When Sc3Bi2Se in Immm is calculated with r²SCAN-L, the cell volume V (12 atoms) is 298.3 Å³ and the volume per atom is 24.86 Å³.
When RuRh2Ga3 in P4/mmm is calculated with DFT-HSE06, the volume of the conventional unit cell is 80.54 Å³ and the number of atoms in the cell is 6.
We ran DFT-PBEsol on Lu2MgSnO6 in P4/mmm and found that its unit cell volume is 117.8 Å³ and its number of atoms in the cell is 10.
When La4AuSbO4 in P4/mmm is calculated with DFT-r2SCAN, the volume of the unit cell is 220.9 Å³ and the number of formula units Z is 1.
When LaNi4Ge in Cmmm is calculated with DFT (LDA), the conventional cell volume (Z = 2) is 166.1 Å³.
When Mg4CdTe5 in I-4m2 is calculated with DFT (LDA), the unit cell volume (20 atoms) is 647.8 Å³.
When Nb4CN3 in Fmm2 is calculated with DFT-PBEsol, the volume of the unit cell (32 atoms) is 345.1 Å³.
When Sr2TiGe2O8 in P4bm is calculated with DFT-r2SCAN, the unit cell volume (26 atoms) is 385.6 Å³ and the volume per atom is 14.83 Å³.
When RhSc2AlS6 in R-3 is calculated with DFT-r2SCAN, the unit cell volume (hexagonal axes) is 567.4 Å³, the number of atoms in the cell is 30 and the volume per atom is 18.91 Å³.
We ran DFT-PBE on antifluorite Na2Te and found that its cell volume is 400.4 Å³ and its number of formula units Z is 4.
When Hf2Sn2S7Te in Cm is calculated with rev-vdW-DF2, the cell volume is 578.1 Å³, the number of atoms in the cell is 24 and the volume per atom is 24.09 Å³.
We ran SevenNet-l3i5 (machine-learned potential) on CrMoN2 in Cc and found that its cell volume V (Z = 8) is 294.8 Å³ and its volume per atom is 9.214 Å³.
We ran DFT-r2SCAN on Nb5Fe in P4/mmm and found that its volume of the conventional unit cell is 101.8 Å³ and its number of atoms in the cell is 6.
We ran PET-OMAD-S (machine-learned potential) on TaZr2CN2 in Imm2 and found that its unit cell volume (12 atoms) is 138.6 Å³.
When Al2InN3 in I4/mmm is calculated with DFT-PBE, the conventional cell volume (12 atoms) is 122.4 Å³ and the volume per atom is 10.20 Å³.
We ran DFT-PBE on Ti2NbVSi8 in Pmm2 and found that its cell volume is 170.6 Å³, its number of atoms in the cell is 12 and its volume per atom is 14.22 Å³.
We ran DFT-r2SCAN on Ba2UMnO6 in Fm-3m and found that its unit-cell volume is 604.8 Å³ and its number of formula units Z is 4.
We ran DFT-r2SCAN on SrZnOsO4 in I4mm and found that its unit-cell volume is 180.6 Å³ and its number of atoms in the cell is 14.
We ran GFN1-xTB (tight binding) on 2H-Si and found that its unit cell volume (4 atoms) is 88.11 Å³.
We ran DFT-PBE on Li7AgO4 in P-43m and found that its cell volume is 114.8 Å³, its number of formula units Z is 1 and its volume per atom is 9.564 Å³.
When RbBr2 in I4/mmm is calculated with PET-OMAD-S (machine-learned potential), the volume of the conventional unit cell (Z = 4) is 462.8 Å³.
When SrTiO3 in R3c is calculated with MACE-MPA-0 (machine-learned potential), the unit cell volume (hexagonal axes, 30 atoms) is 371.0 Å³ and the volume per atom is 12.37 Å³.
We ran DFT-r2SCAN on Na2AgAuTe2 in Ama2 and found that its unit cell volume is 1276 Å³, its number of formula units Z is 8 and its volume per atom is 26.59 Å³.
When Li2SO in P63mc is calculated with MACE-MPA-0 (machine-learned potential), the volume of the unit cell (8 atoms) is 100.5 Å³.
When Pd5Bi in Cmme is calculated with DFT-PBEsol, the volume of the unit cell (Z = 4) is 383.6 Å³.
We ran DFT-r2SCAN on LaYZn2In2 in P-3m1 and found that its volume of the conventional unit cell is 145.9 Å³ and its number of formula units Z is 1.
When ZnCl2 in C2/m is calculated with rev-vdW-DF2, the volume of the unit cell is 127.0 Å³, the number of formula units Z is 2 and the volume per atom is 21.16 Å³.
We ran r²SCAN+rVV10 on ZrSiS4 in P-1 and found that its cell volume V is 268.8 Å³ and its number of formula units Z is 2.
We ran Tersoff (force field) on 3C-SiC in F-43m and found that its volume of the unit cell (Z = 4) is 78.38 Å³ and its volume per atom is 9.798 Å³.
We ran PET-OMat-S (machine-learned potential) on In2Ga2PSbAsN in Pm and found that its cell volume V (8 atoms) is 188.0 Å³.
We ran DFT-PBEsol on Mo4IrRhCu2 in P4/mmm and found that its unit-cell volume (Z = 1) is 111.3 Å³ and its volume per atom is 13.91 Å³.
We ran DFT-HSE06 on CaNb2Pt2 in Fmmm and found that its cell volume V (20 atoms) is 412.1 Å³ and its volume per atom is 20.60 Å³.